(010)-oriented IrPdSi₂ surface in P2₁/m, 7.0 Å thin film | hybrid DFT (HSE06) (remark: doubtful: it includes the strain energy of another functional's geometry) | surface energy: 2.04 J/m2
(100)-oriented Nb₃Si₂ surface in P4/mbm, half a plane of Nb termination above Si | DFT (r2SCAN) | surface energy: 2.39 J/m2
(303̄1)-oriented LiAcBi surface in P6̄m2 | DFT-PBEsol | surface energy: 0.77 J/m2
(021)-oriented Zn₅CrSn₅N₁₂ surface in Pc, ISPIN = 1 | DFT (r2SCAN) (remark: may be polar) | surface energy: 1.45 J/m2